Calculated properties

With DFT-r2SCAN, we obtain for the (100) facet of PdNiAu$_6$ in I4/mmm (8.1 Å film) a work function of 5.1 eV. With r2SCAN+rVV10, we obtain for the (116) facet of MnSn$_4$ in I4/mmm a work function of 4.2 eV. With DFT-r2SCAN, we obtain for the (010) facet of BaNi$_2$Si in Pmmn (Ni termination above BaSi) a work function of 3.2 eV. With DFT-r2SCAN, we obtain for the (101) facet of Mg$_4$Pt$_3$Au in P4/mmm (a half layer of Pt termination above Mg) a work function of 3.8 eV. Calculations on the (100) surface of Mn4RhCo3 in I4/mmm (6.1 Å film) with DFT-r2SCAN yield a work function of 4.3 eV. Calculations on the (10$\bar{1}$0) facet of Hf$_2$GaC in P6$_3$/mmc with DFT-r2SCAN yield a work function of 3.8 eV. With DFT-r2SCAN, we obtain for the (101) facet of MoMnC in P2/m a work function of 4.0 eV. With DFT-r2SCAN, we obtain for the (001) facet of CaCu$_4$P$_3$ in P4/mmm (a half layer of Ca termination above P) a work function of 2.8 eV. With DFT-r2SCAN, we obtain for the (10-10) surface of ZrAuGa in P-6m2 (ending in Ga over Zr) a work function of 4.8 eV. Calculations on the (110) surface of Ta4Ru5Zn in P4/mmm (8.9 Å film) with DFT-PBEsol yield a work function of 4.7 eV. Calculations on the (210) facet of ZrMnSi in Pnma with r2SCAN+rVV10 yield a work function of 4.4 eV. With r2SCAN+rVV10, we obtain for the (10$\bar{1}$) facet of SnTe$_3$ in P2$_1$/m a work function of 4.1 eV. With DFT-r2SCAN, we obtain for the (110) facet of A15 Zr$_3$Sn (Zr termination above Zr and Zr) a work function of 3.3 eV. With DFT-r2SCAN, we obtain for the (10$\bar{1}$1) facet of hexagonal Ba$_3$YIr$_2$O$_9$ (Ba$_2$O$_6$ termination above Ir) a work function of 3.8 eV. Calculations on the (001) facet of CaLaCuAl$_7$ in P4mm (a half layer of Ca termination above Cu) with DFT-r2SCAN yield a work function of 2.6 eV. With DFT-r2SCAN, we obtain for the (212) facet of alpha-Nb$_2$C in Pnma a work function of 3.6 eV. Calculations on the (111) facet of cubic Laves phase GdIr$_2$ (Ir termination above Gd) with DFT-r2SCAN yield a work function of 3.6 eV. With r2SCAN+rVV10, we obtain for the (110) facet of Hg$_2$PoTe in Cmmm a work function of 4.8 eV. With DFT-PBEsol, we obtain for the (100) facet of FeCo$_4$Ni$_8$ in C2/m (7.8 Å film) a work function of 4.6 eV. Calculations on the (01$\bar{1}$8) facet of YZr$_3$N$_4$ in R$\bar{3}$m with DFT-r2SCAN yield a work function of 1.9 eV. Calculations on the (101) facet of Ta$_5$RhPt$_4$ in P4/mmm (11.1 Å film) with DFT-HSE06 yield a work function of 4.6 eV. Calculations on the (104) facet of Os$_4$GaSi$_3$ in P4/mmm with DFT-PBEsol yield a work function of 5.1 eV. With DFT-r2SCAN, we obtain for the (110) facet of BaNbS$_3$ in Pm$\bar{3}$m a work function of 4.7 eV. Calculations on the (100) facet of ScPd$_6$Ga$_2$ in C2/m (7.6 Å film) with HISS yield a work function of 4.7 eV.